| compound | space group | method | hyperbolic bandwidth [eV] | average interband contribution to Im(ε) in the 800–2500 nm range |
|---|---|---|---|---|
| hexagonal Ni3Al9Si | P63/mmc | r2SCAN | 0.00 | 86 |